LuSc₂Se₆ in P-3m1 | r²SCAN+rVV10 | difference in reflectivity between polarization directions at a wavelength of 555 nm 21 points